Calculations on Ir3TiY2Si4 (P-4m2) with DFT-r2SCAN yield a field gradient Vzz (Y) of 3.16 ×10²¹ V/m², a field gradient's asymmetry (Y) of 0.23, a field gradient Vzz (Ti) of 1.98 ×10²¹ V/m², a field gradient's asymmetry (Ti) of 0.00, a quadrupole coupling size (Ti) of 11.8 MHz and a highest NQR line (Ti) of 2.53 MHz. With r2SCAN+rVV10, we obtain for CaSrAs2 (P-62m) (at 300 K) a median free path (heat carriers) of 42 nm, a median speed (heat carriers) of 2.5 km/s and a median lifetime (heat carriers) of 15 ps. With DFT-r2SCAN, we obtain for GeIrO3 (P-1) a calculated band gap of 0.0 eV. Calculations on ZnSrBa (P4/mmm) with DFT-r2SCAN yield an elastic constant (C11) of 36.3 GPa, an elastic constant (C12) of 9.2 GPa, an elastic constant (C13) of 8.8 GPa, an elastic constant (C33) of 27.6 GPa, an elastic constant (C44) of 10.0 GPa and an elastic constant (C66) of 12.7 GPa. Calculations on Cr2V2C3 (C2/m) with DFT-r2SCAN yield a mean spins with what they induce (Cr) of 1.49 μB. With r2SCAN + spin-orbit coupling, we obtain for electron carriers in WMg3N4 (Pmn2_1) a Seebeck coefficient at 600 K (doping 1e+18 per cm³) of -815 μV/K, a Seebeck coefficient at 600 K (doping 1e+19 per cm³) of -616 μV/K, a Seebeck coefficient at 600 K (doping 1e+20 per cm³) of -419 μV/K and a Seebeck coefficient at 600 K (doping 1e+21 per cm³) of -224 μV/K. With DFT-r2SCAN, we obtain for BaAgSeF (P4/nmm) a mean Bader basin volume (Ag) of 20.2 Å³, a mean Bader basin volume (Ba) of 24.7 Å³, a mean Bader basin volume (Se) of 30.1 Å³ and a mean Bader basin volume (F) of 14.9 Å³. With r2SCAN+rVV10, we obtain for KCs2P (P6_3/mmc) a calculated band gap of 0.5 eV. With DFT-r2SCAN, we obtain for a-Fe69Cr21Nb10 (remark: a learned potential made the glass; some cells are partly ordered; this method failed its lab check) a vibrational thermal conductivity at 300 K of 0.90 W/(m K). Calculations on Ce2CoRu3 (R-3m) with DFT-r2SCAN yield an electrons per atom (filled shells, Ru 4d) of 7.3 and a band centre from the Fermi level (filled shells, Ru 4d) of -2.32 eV. With DFT-r2SCAN, we obtain for KVO2(SeO4)·3H2O (P2_1) an elastic constant (C44) of 13.3 GPa, an elastic constant (C55) of 17.2 GPa, an elastic constant (C66) of 17.6 GPa, an elastic constant (C15) of -3.8 GPa, an elastic constant (C25) of -2.5 GPa and an elastic constant (C35) of 3.4 GPa. With DFT-r2SCAN, we obtain for Hf2O (Pnnm) a shear modulus of 119 GPa, a Young's modulus of 293 GPa, a Poisson ratio of 0.23, a density of 13.5 g/cm³, a hydrostatic bulk modulus of 183 GPa and a universal anisotropy index of 0.01.